First-principles data

Formula & Symmetry & System & Functional & G [GPa] & Elastic modulus [GPa] \\
\hline
Ga$_4$Hf$_4$YAs & Pmmn, No. 59 & - & r²SCAN & 75 & 184 \\
Cu$_2$YSi$_2$ & I4/mmm, No. 139 & - & r²SCAN & 79.6 & 197 \\
CdSc2Se4 & P-3m1 & no spin & r2SCAN+rVV10 & 15.6 & 41.9 \\
KTaCl6 & R-3 & - & r2SCAN+rVV10 & 5.5 & 14.7 \\